DFT results

When Zr₂Se₂S (No. 12) is calculated with r²SCAN, the states at the Fermi level per eV per atom of its element (Zr 4d) is 1.02, the states at the Fermi level per eV per atom of its element (Se 4p) is 0.13 and the states at the Fermi level per eV per atom of its element (S 3p) is 0.091. We ran r²SCAN on O in place of As at the interface of ErAs(001) on GaAs(001), ending in As (1.56×10¹⁴ per cm²) (remark: the Fermi level reaches a band edge; a lone dopant may differ; an idealized interface; this method failed its lab check on Si and Ge) and found that its electron barrier is 0.96 eV and its hole barrier is 0.00 eV. We ran r²SCAN on YAgGa₂ (No. 62) and found that its shear modulus is 53.8 GPa, its Young's modulus is 135 GPa, its Poisson ratio is 0.25, its density is 7.31 g/cm³, its hydrostatic bulk modulus is 89.8 GPa and its universal anisotropy index is 0.19. When Cs₂KPaF₈ (No. 119) is calculated with r²SCAN, the formation energy is -3.63 eV per atom. We ran SevenNet-l3i5 (machine-learned potential) on NbRu5CuAl5 (I-4m2) and found that its elastic constant C44 is 63.66 GPa, its Poisson's ratio (Hill average) is 0.353, its longitudinal speed of sound in a polycrystal is 5.909 km/s, its transverse speed of sound in a polycrystal is 2.819 km/s and its elastic Debye temperature is 390.7 K. We ran r²SCAN on BaNd₂PtO₅ (No. 127) and found that its percent change of axes for 1 percent of volume (a) is 0.36 and its percent change of axes for 1 percent of volume (c) is 0.29. When Nb₄B₂SnSb (No. 187) (lattice parameters set to Nb₄B₂SnAs values) is calculated with HSE06, the density of states within about 0.2 eV of the Fermi level is 0.230 states/eV per atom. When indium niobate (No. 216) (lattice parameters set to YNbO₄ values) is calculated with SevenNet-0 (machine-learned potential), the lowest optical phonon at the zone centre (negative if imaginary) is 132.9 cm⁻¹.